First-principles data

With r2SCAN shifted to the HSE06 gap, we obtain for europium hafnate pyrochlore an onset of direct absorption at 10 per μm of 3.26 eV, a direct absorption at 589 nm of 0.00 per μm and an efficiency of an ideal solar cell 0.5 μm thick by direct absorption of 3.3 %.
With r2SCAN+rVV10 shifted to the HSE06 gap, we obtain for cubic Cs2KPuBr6 (Fm-3m) an onset of direct absorption at 10 per μm of 5.93 eV, a direct absorption at 589 nm of 0.00 per μm and an efficiency of an ideal solar cell 0.5 μm thick by direct absorption of 0.1 %.
With r2SCAN shifted to the HSE06 gap, we obtain for cubic Ra2ScNbO6 (Fm-3m) an onset of direct absorption at 10 per μm of 4.70 eV, a direct absorption at 589 nm of 0.00 per μm and an efficiency of an ideal solar cell 0.5 μm thick by direct absorption of 0.0 %.
With r2SCAN+rVV10 shifted to the HSE06 gap, we obtain for triclinic AgCuCl6 (P-1) an onset of direct absorption at 10 per μm of 1.67 eV and an efficiency of an ideal solar cell 0.5 μm thick by direct absorption of 26.8 %.
Calculations on orthorhombic Na2CuP (Cmcm) with r2SCAN shifted to the HSE06 gap yield an onset of direct absorption at 10 per μm of 1.80 eV and an efficiency of an ideal solar cell 0.5 μm thick by direct absorption of 22.9 %.
With r2SCAN shifted to the HSE06 gap, we obtain for monoclinic La3SbO3 (C2/m) an onset of direct absorption at 10 per μm of 1.80 eV and an efficiency of an ideal solar cell 0.5 μm thick by direct absorption of 27.7 %.
With r2SCAN+rVV10 shifted to the HSE06 gap, we obtain for C15H10N4 (P-1) an onset of direct absorption at 10 per μm of 1.66 eV.
Calculations on cubic Cs2RbLuF6 (Fm-3m) with r2SCAN shifted to the HSE06 gap yield an onset of direct absorption at 10 per μm of 10.19 eV, a direct absorption at 589 nm of 0.00 per μm and an efficiency of an ideal solar cell 0.5 μm thick by direct absorption of 0.0 %.
With r2SCAN shifted to the HSE06 gap, we obtain for cubic perovskite strontium metasilicate an onset of direct absorption at 10 per μm of 8.49 eV, a direct absorption at 589 nm of 0.00 per μm and an efficiency of an ideal solar cell 0.5 μm thick by direct absorption of 0.0 %.
With r2SCAN shifted to the HSE06 gap, we obtain for cubic KNpF6 (Fm-3m) an onset of direct absorption at 10 per μm of 6.70 eV, a direct absorption at 589 nm of 0.00 per μm and an efficiency of an ideal solar cell 0.5 μm thick by direct absorption of 0.0 %.
With r2SCAN+U shifted to the HSE06 gap, we obtain for cubic Li4VF7 (F-43m) an onset of direct absorption at 10 per μm of 7.73 eV, a direct absorption at 589 nm of 0.00 per μm and an efficiency of an ideal solar cell 0.5 μm thick by direct absorption of 0.1 %.